Calculated properties

Crystal & Symmetry & Method & Result \\
\hline
Mg6CoSn2 & P-62m & DFT-r2SCAN & mean Bader charge (Mg) 1.45 e; mean Bader charge (Co) -4.08 e; mean Bader charge (Sn) -2.30 e \\
TiTa4Nb5 & P4/mmm & DFT-r2SCAN & states at Fermi level with spin-orbit coupling 1.32 per eV per atom; cohesive energy with spin-orbit coupling 6.63 eV/atom \\
Ti3Pt4Bi2Sb2 & I-42m & DFT-r2SCAN & field gradient Vzz (Bi) 13.5 ×10²¹ V/m²; field gradient's asymmetry (Bi) 0.04; quadrupole coupling size (Bi) 138 MHz; highest NQR line (Bi) 23.0 MHz; field gradient Vzz (Sb) -8.70 ×10²¹ V/m²; field gradient's asymmetry (Sb) 0.06 \\
YCu3CrTc3O12 & R-3 & r2SCAN+U+rVV10 & volume 10.3 Å³/atom \\